DFT results

[r²SCAN] BiMg₂VO₆ (space group Pnma): stiffness coefficient c44 = 41.8 GPa, stiffness coefficient c55 = 31.2 GPa, stiffness coefficient c66 = 29.3 GPa
[r2SCAN+U+rVV10 shifted to the HSE06 gap] NiCo₂O₆ (space group C2/m): n(589 nm) at 36° from c = 2.71, index of refraction at 589 nm along a principal axis tilted 48° from a = 3.60, refractive index at 589 nm in a direction 15° from the b axis = 3.63
[r2SCAN with HSE06 band edges] Ba₂Si₃O₈ (space group P2₁/c), Hᵢ center, in the growth that favours it most: defect formation energy at the valence band maximum (q = +1) = -2.14 eV, defect formation energy at the valence band maximum (q = 0) = 2.95 eV, defect formation energy at the valence band maximum (q = -1) = 6.14 eV
[LDA] WSSe (space group P6̄m2), +1% biaxial strain in the (0001) plane: electron effective mass m* = 0.41 m0